r2SCAN+rVV10 run on 2H-SnS2 (P-3m1) finished: mean on-site force constant Φ_ii of Sn = 181 N/m, mean on-site force constant Φ_ii of S = 127 N/m
r2SCAN+rVV10 run on BiAl₃Te₆ (#2) finished: theoretical density = 5.23 g/cm^3, signed distance to the hull of all other phases (positive above) = 55 meV atom⁻¹, cohesive energy = 3.29 eV atom⁻¹